{"formula": "Hf2GaAl3", "sg": "R-3m", "xc": "DFT-r2SCAN", "remark": "metallic, and in good metals electrons carry most of the heat", "κ_e at 300 K (Wiedemann–Franz, PBEsol) [W/m-K]": 24, "K/G": 1.25, "speed of longitudinal sound waves [km s⁻¹]": 5.64, "v_t [km s⁻¹]": 3.51, "v_m [km s⁻¹]": 3.87, "T_D [K]": 449, "κ_L,min [W/m-K]": 1.1}
{"formula": "Pt2Nb", "sg": "Immm, orthorhombic", "xc": "DFT-r2SCAN", "remark": "metallic, and in good metals electrons carry most of the heat", "electron thermal conductivity k_e at 300 K (WF law) [W/m-K]": 59, "K/G": 2.32, "speed of longitudinal sound waves [km s⁻¹]": 4.96, "v_t [km s⁻¹]": 2.60, "v_m [km s⁻¹]": 2.90, "T_D [K]": 344, "κ_L,min [W/m-K]": 0.90}
{"formula": "ThSi2-type yttrium disilicide", "sg": "I41/amd, tetragonal", "xc": "DFT-r2SCAN", "remark": "metallic, and in good metals electrons carry most of the heat", "κ_e at 300 K (Wiedemann–Franz, PBEsol) [W/m-K]": 27, "K/G": 4.63, "speed of longitudinal sound waves [km s⁻¹]": 5.33, "v_t [km s⁻¹]": 2.18, "v_m [km s⁻¹]": 2.47, "T_D [K]": 275, "κ_L,min [W/m-K]": 0.75}